We ran N12 on the neutral point defect V_Ca in CaB2S4 [Cc] (simulation box of 42 atoms) (remark: doubtful) and found that its net magnetic moment of the simulation cell (spin only) is 0.105 μ_B and its maximum spin magnetic moment on a single atom is 0.040 μ_B.
We ran PBEsol on a neutral H interstitial in tetragonal Na3SbS4 [P-421c] (32-atom cell) and found that its net magnetic moment of the simulation cell (spin only) is 0.998 μ_B and its maximum spin magnetic moment on a single atom is 0.194 μ_B.
When the point defect Ga_Fe in Cs3FeBr5 [I4/mcm] (sublattice concentration 1/4) is calculated with SOGGA, the net magnetic moment of the simulation cell (spin only) is 11 μ_B and the maximum spin magnetic moment on a single atom is 3.234 μ_B.
We ran r2SCAN+D4 on the neutral point defect V_Ga (site 1 of 2) in HgGa2S2Se2 [P1] (simulation box of 35 atoms) and found that its net magnetic moment of the simulation cell (spin only) is 1 μ_B and its maximum spin magnetic moment on a single atom is 0.398 μ_B.
We ran r2SCAN+SOC on the point defect Ba_Cs in CsTe [Pbam] (with 25% barium) and found that its net magnetic moment of the simulation cell (spin only) is 0.983 μ_B, its maximum spin magnetic moment on a single atom is 0.250 μ_B and its max. abs. orbital moment on a single atom is 0.029 μ_B.
We ran r2SCAN on the neutral point defect V_O (site 6 of 8) in Ti3SiO8 [Cm] (simulation box of 36 atoms) and found that its net magnetic moment of the simulation cell (spin only) is 2 μ_B and its maximum spin magnetic moment on a single atom is 0.362 μ_B.
We ran PBEsol on Ag substituting for Sr (8-fold site) in Sr3Sn2O7 [Cmcm] (1 in 6) and found that its net magnetic moment of the simulation cell (spin only) is 1 μ_B and its maximum spin magnetic moment on a single atom is 0.301 μ_B.
When the point defect Rh_Mg in MgO2 [Pa-3] (sublattice concentration 1/8) is calculated with r2SCAN, the net magnetic moment of the simulation cell (spin only) is 1 μ_B and the maximum spin magnetic moment on a single atom is 0.712 μ_B.